At the r²SCAN level, orthorhombic CaZn3In (space group #67) shows an E above hull of 56 meV per atom, an E_coh of 2.07 eV atom⁻¹, a N(EF) of 0.37 per eV per atom, a bare linear specific-heat coefficient γb of 4.35 mJ/(mol K²) and a crystal density of 5.72 g/cm^3.
At the r²SCAN level, tetragonal CaPtAuAl2 (space group #129) shows an E above hull of 38 meV per atom, an E_coh of 4.57 eV atom⁻¹, a N(EF) of 0.51 per eV per atom, a bare linear specific-heat coefficient γb of 6.05 mJ/(mol K²), a crystal density of 8.29 g/cm^3 and a ΔHf (incl. SOC) of -0.902 eV atom⁻¹.
According to r²SCAN, orthorhombic Ru3Ir5 (space group #25) has an E above hull of 47 meV per atom, an E_coh of 6.81 eV atom⁻¹, a N(EF) of 0.93 per eV per atom, a bare linear specific-heat coefficient γb of 17.44 mJ/(mol K²), a crystal density of 18.8 g/cm^3 and a ΔHf (incl. SOC) of -0.003 eV atom⁻¹.
According to r²SCAN, Sc3MgN (space group Pm) has an E above hull of 74 meV per atom, an E_coh of 4.54 eV atom⁻¹, a N(EF) of 0.65 per eV per atom, a bare linear specific-heat coefficient γb of 7.60 mJ/(mol K²) and a crystal density of 3.01 g/cm^3.
According to r²SCAN, PrCoSi (space group P4/nmm) has an E above hull of 0.0 meV per atom, a N(EF) of 0.31 per eV per atom, a bare linear specific-heat coefficient γb of 2.22 mJ/(mol K²), a crystal density of 6.47 g/cm^3 and a total mag. moment w/o 4f contribution of 0.00 μB per formula unit.
According to r²SCAN, tetragonal HfZrNi2Ge4 (space group #99) has an E above hull of 69 meV per atom, an E_coh of 5.16 eV atom⁻¹, a N(EF) of 0.55 per eV per atom, a bare linear specific-heat coefficient γb of 10.32 mJ/(mol K²), a crystal density of 8.81 g/cm^3 and a ΔHf (incl. SOC) of -0.552 eV atom⁻¹.
At the r²SCAN level, Mg5Bi (space group R32) shows an E above hull of 117 meV per atom, an E_coh of 1.82 eV atom⁻¹, a N(EF) of 0.50 per eV per atom, a bare linear specific-heat coefficient γb of 7.08 mJ/(mol K²), a crystal density of 3.84 g/cm^3 and a ΔHf (incl. SOC) of -0.004 eV atom⁻¹.
According to r²SCAN, tetragonal Co5Zn2GeB2 (space group #127) has an E above hull of 53 meV per atom, an E_coh of 4.39 eV atom⁻¹, a N(EF) of 0.21 per eV per atom, a bare linear specific-heat coefficient γb of 5.0 mJ/(mol K²) and a crystal density of 8.54 g/cm^3.
According to r²SCAN, monoclinic Rb3AcF7 (space group #8) has an E above hull of 108 meV per atom, an E_coh of 4.26 eV atom⁻¹, a N(EF) of 1.14 per eV per atom, a bare linear specific-heat coefficient γb of 29.5 mJ/(mol K²), a crystal density of 4.04 g/cm^3 and a ΔHf (incl. SOC) of -3.189 eV atom⁻¹.
At the r²SCAN level, orthorhombic Mg6Ni2Ag (space group #71) shows an E above hull of 23 meV per atom, an E_coh of 2.61 eV atom⁻¹, a N(EF) of 0.41 per eV per atom, a bare linear specific-heat coefficient γb of 8.64 mJ/(mol K²) and a crystal density of 3.82 g/cm^3.
At the r²SCAN+U level, rhombohedral Li3CuFe3O8 (space group #166) shows an E above hull of 84 meV per atom, a N(EF) of 0.19 per eV per atom, a bare linear specific-heat coefficient γb of 6.6 mJ/(mol K²) and a crystal density of 4.38 g/cm^3.
According to r²SCAN, PdCd2In (space group P63/mmc) has an E above hull of 25 meV per atom, an E_coh of 2.47 eV atom⁻¹, a N(EF) of 0.25 per eV per atom, a bare linear specific-heat coefficient γb of 2.32 mJ/(mol K²) and a crystal density of 9.16 g/cm^3.